Computed values

We ran r2SCAN+rVV10 on ReAg3Cl8 in C222, No. 21 and found that its Ag 4d PDOS per atom integrated over occupied states is 9.8, its EF-referenced center of mass of the occupied Ag 4d partial DOS is -2.58 eV, its Re 5d PDOS per atom integrated over occupied states is 4.9, its EF-referenced center of mass of the occupied Re 5d partial DOS is -3.63 eV, its Cl 3p PDOS per atom integrated over occupied states is 5.4 and its EF-referenced center of mass of the occupied Cl 3p partial DOS is -3.30 eV.
When valence-band holes in HgP2 in Pna21, No. 33 is calculated with r2SCAN + SOC, the Seebeck coefficient S at T = 300 K and doping concentration 1e+18 cm⁻³ is 523 μV K⁻¹, the Seebeck coefficient S at T = 300 K and doping concentration 1e+19 cm⁻³ is 328 μV K⁻¹, the Seebeck coefficient S at T = 300 K and doping concentration 1e+20 cm⁻³ is 155 μV K⁻¹ and the Seebeck coefficient S at T = 300 K and doping concentration 1e+21 cm⁻³ is 70 μV K⁻¹.
We ran r2SCAN+rVV10 on C2H9B3Cl2N4 in P-1 and found that its avg. Bader vol. (C) is 8.8 Å^3, its avg. Bader vol. (H) is 5.7 Å^3, its avg. Bader vol. (B) is 2.2 Å^3, its avg. Bader vol. (N) is 16.6 Å^3 and its avg. Bader vol. (Cl) is 33.6 Å^3.
When TiAgIn2 in P4/mmm is calculated with r2SCAN, the imaginary part of the dielectric constant due to interband transitions at 0.5 eV is 50, the imaginary part of the dielectric constant due to interband transitions at 0.75 eV is 29, the imaginary part of the dielectric constant due to interband transitions at 1 eV is 25, the imaginary part of the dielectric constant due to interband transitions at 1.25 eV is 25, the imaginary part of the dielectric constant due to interband transitions at 1.5 eV is 22 and the imaginary part of the dielectric constant due to interband transitions at 2 eV is 24.
We ran r2SCAN on Hf5CSb3 in P63/mcm, No. 193 and found that its K0 is 130 GPa.
We ran r2SCAN on Zn3Pd2Ni2 in R-3m, No. 166 and found that its imaginary part of the dielectric constant due to interband transitions at 0.5 eV is 57, its imaginary part of the dielectric constant due to interband transitions at 0.75 eV is 41, its imaginary part of the dielectric constant due to interband transitions at 1 eV is 35, its imaginary part of the dielectric constant due to interband transitions at 1.25 eV is 25, its imaginary part of the dielectric constant due to interband transitions at 1.5 eV is 22 and its imaginary part of the dielectric constant due to interband transitions at 2 eV is 15.
We ran HSE06 on Ag7RbBr12 in Im-3, No. 204 and found that its calculated band gap Eg is 0.00 eV.
We ran HSE06 on an Al2GaN3(111) slab in Cm, No. 8 (Ga2AlN3-terminated, with Al3N3 beneath, from the bulk band edges) and found that its surface IP is 6.55 eV.
When Ir5MgSc6 in Immm, No. 71 is calculated with r2SCAN, the ⟨q_Bader⟩(Sc) is 1.57 e, the ⟨q_Bader⟩(Mg) is 1.41 e and the ⟨q_Bader⟩(Ir) is -2.17 e.
We ran r2SCAN on FrCu3TiS4 in P21/m and found that its electric field gradient Vzz at Fr is 4.71 ×10²¹ V/m², its η of the EFG at Fr is 0.11, its electric field gradient Vzz at Ti is -1.73 ×10²¹ V/m², its η of the EFG at Ti is 0.17, its magnitude of e²qQ/h at the Ti site is 10.3 MHz and its highest pure quadrupole resonance frequency of titanium is 2.20 MHz.
When KSbF6 in P42/mcm, No. 132 is calculated with r2SCAN, the calculated band gap Eg is 6.24 eV.
When Mn2PtAl in I4/mmm is calculated with r2SCAN, the formation energy is -0.62 eV/atom.